Simulation summary

Sc2Mn2C3 (scandium manganese carbide) (C2/m), He_i center | r²SCAN (remark: in a cell of 14 atoms) | binding energy for single-He insertion: -2.01 eV | V(host + one He atom) − V(host): 5.9 Å³
HfTi4N4 (hafnium titanium nitride) (I4/m), He_i center | r²SCAN | binding energy for single-He insertion: -3.49 eV | V(host + one He atom) − V(host): 3.7 Å³ | M_tot(host cell + one He atom) − M_tot(host cell): 0.00 Bohr magnetons